Simulation summary

Calculations on ThTiAsH in P4/nmm with DFT (PBEsol) yield a cell volume of 133.9 Å³, a number of formula units Z of 2 and a volume per atom of 16.74 Å³. Calculations on LiPtSr$_{2}$ in R3m with r2SCAN meta-GGA yield a cell volume (hexagonal axes) of 393.2 Å³, a number of formula units Z of 3 and a volume per atom of 32.76 Å³. Calculations on NbPd2Pt in I-4m2 with r2SCAN meta-GGA yield a cell volume (8 atoms) of 123.0 Å³. With r2SCAN meta-GGA, we obtain for V$_{2}$ZrC in Cmcm a cell volume of 205.7 Å³ and a number of formula units Z of 4.